Calculated properties

We ran r²SCAN on TiBa4N4 [P-1] and found that its elastic constant (C45) is -1.1 GPa, its elastic constant (C46) is 0.3 GPa and its elastic constant (C56) is -1.2 GPa.
We ran GGA-PBEsol on Al4FeSc2Ge2 [I4/mmm] and found that its formation energy is -0.58 eV/atom.
We ran r²SCAN on Zn4Zr3Se [I4/mcm] and found that its interband ε2 (0.5 eV) is 44, its interband ε2 (0.75 eV) is 31, its interband ε2 (1 eV) is 32, its interband ε2 (1.25 eV) is 35, its interband ε2 (1.5 eV) is 31 and its interband ε2 (2 eV) is 21.
When the (100) surface of Al2Pt2Ba [P4/nmm] (8.9 Å thick film) is calculated with HSE, the theoretical band gap is 0.00 eV.
We ran GGA-PBEsol on SrBa2O3 [Immm] (-3% [010] uniaxial strain) and found that its mean electronic relative permittivity is 4.204, its long-wavelength refractive index (mean over directions) is 2.050 and its lowest optical phonon at the zone centre (negative if imaginary) is 11.77 cm⁻¹.
We ran r²SCAN+rVV10 on LiRb2SbCl6 [Fm-3m] and found that its formation energy is -1.81 eV/atom.
When InSrBa [Pnma] is calculated with r²SCAN, the unscreened plasma energy of free electrons is 1.66 eV, the least unscreened plasma energy over polarisations is 1.41 eV, the lowest plasmon is 9.20 eV, the plasmonic quality −ε1/ε2 at 633 nm is 0.42, the sunlight absorbed by an opaque piece is 48 % and the daylight through a 10 nm film is 41 %.
When a Cu interstitial in Hf0.1667Si0.1667O0.6667 glass (mean across sites) is calculated with HSE (remark: this method missed its lab check; a learned potential made the glass; often inside a band), the vertical level above valence band (charge +1 to +2) is -0.08 eV and the vertical level below conduction band (charge +1 to +2) is 6.02 eV.
We ran r²SCAN with HSE06 band edges on a Ni dopant on a Ca site in Ca2SrO3 [P-3m1] (in the growth environment that most promotes this defect) and found that its formation energy with Fermi level in mid gap is 1.23 eV.
When Sr2Ni3Sn5 [Ibam] is calculated with r²SCAN, the plasma frequency is 3.45 eV, the rms Fermi velocity is 5.07 ×10⁵ m/s, the resistivity times mean free path is 22.2 ×10⁻¹⁶ Ω m², the lowest plasma frequency is 3.38 eV, the highest plasma frequency is 3.58 eV and the resistivity times mean free path along best axis is 20.5 ×10⁻¹⁶ Ω m².
When the neutral Ge vacancy (site 1 of 2) in TiGe3O8 [P2/m] (48-atom host supercell) is calculated with HISS (remark: doubtful), the theoretical widest gap near the Fermi level is 2.104 eV and the net spin moment of the cell is 4 μB.
When TiNaCsO3 [Cmcm] is calculated with r²SCAN, the volume is 15.7 Å³/atom.
We ran the RPA on the volume (on r²SCAN's orbitals) on ordered Mg0.5Cd0.5SiP2 [I-4] and found that its volume by the RPA is 20.88 Å³ per atom.
We ran r²SCAN on RhMnCrSi [F-43m] and found that its wavelength (dip in reflectance) is 620 nm and its reflectance (dip in reflectance) is 46 %.
When Cu7Zr2 [C2/m] is calculated with r²SCAN, the elastic constant (C11) is 242 GPa, the elastic constant (C12) is 110 GPa, the elastic constant (C13) is 108 GPa, the elastic constant (C22) is 245 GPa, the elastic constant (C23) is 104 GPa and the elastic constant (C33) is 238 GPa.
When AlMoZr [Imma] is calculated with r²SCAN, the elastic constant (C11) is 264 GPa, the elastic constant (C12) is 94.0 GPa, the elastic constant (C13) is 115 GPa, the elastic constant (C22) is 233 GPa, the elastic constant (C23) is 123 GPa and the elastic constant (C33) is 229 GPa.
We ran r²SCAN on Zn4Mg9Y11 [Cmmm] and found that its net magnetic moment is 0.04 μB/atom.
When Ce4N2Se3 [C2/c] is calculated with r²SCAN, the electrons per atom (filled shells, Se 4p) is 4.6 and the band centre from the Fermi level (filled shells, Se 4p) is -3.61 eV.
When Ba3P2O [Pbam] is calculated with r²SCAN+rVV10 shifted to the HSE06 gap, the theoretical onset above band gap is 0.57 eV, the onset of direct absorption at 10 per μm is 1.94 eV, the direct absorption at 589 nm is 12 per μm and the efficiency of an ideal solar cell 0.5 μm thick by direct absorption is 23.8 %.
We ran r²SCAN on In2Au3Sb [Cmcm] and found that its absorption of a small sphere in water (400 to 700 nm) is 13 μm²/μm³ and its absorption of a small sphere in water (700 to 1350 nm) is 2.5 μm²/μm³.
When NaCl-type mercury polonide is calculated with r²SCAN+rVV10, the mean Bader charge (Hg) is -0.01 e and the mean Bader charge (Po) is 0.01 e.
When Bi3Li2NaS6 [C2/m] is calculated with r²SCAN, the mean Bader charge (Na) is 0.86 e, the mean Bader charge (Li) is 0.91 e, the mean Bader charge (Bi) is 1.37 e and the mean Bader charge (S) is -1.13 e.
When Co3NiGe4 [C2/m] is calculated with r²SCAN, the bulk modulus is 164 GPa.
When CdB2O4 [I4/m] is calculated with PBEsol+D3(BJ), the mean electron effective mass is 0.60 m_e.
We ran r²SCAN+U and HSE06 on KCuCrF6 [P21/c] and found that its static dielectric constant is 7.9.
When V3Sc2O8 [C2/m] is calculated with r²SCAN, the theoretical band gap is 0.65 eV.
When LuCoIn2 [Cmcm] is calculated with r²SCAN, the theoretical band gap is 0.00 eV.
We ran r²SCAN on Pd2LaGeSi [I4mm] and found that its colour CIELAB (L*) is 71, its colour CIELAB (a*) is 0.00, its colour CIELAB (b*) is 6 and its colour CIELAB (C*) is 6.
We ran r²SCAN on InVHfC [P6_3mc] and found that its net magnetic moment is 0.00 μB/atom.
We ran r²SCAN on Pd4MoNb [Pmmm] and found that its elastic constant (C11) is 358 GPa, its elastic constant (C12) is 196 GPa, its elastic constant (C13) is 108 GPa, its elastic constant (C22) is 314 GPa, its elastic constant (C23) is 185 GPa and its elastic constant (C33) is 386 GPa.
We ran BEEF-vdW on the (100) surface of AlCuNb [I4mm] (4.3 Å thick film) (remark: doubtful: it includes the strain energy of another functional's geometry) and found that its surface energy is 2.09 J/m2.
When the 119Sn Mössbauer effect in SnRh6La2B [R-3m] is calculated with r²SCAN, the isomer shift against CaSnO3 or SnO2 (Sn) is 1.61 mm/s, the quadrupole splitting (Sn) is 1.48 mm/s, the field gradient Vzz (Sn) is -17.9 ×10²¹ V/m² and the field gradient's asymmetry (Sn) is 0.00.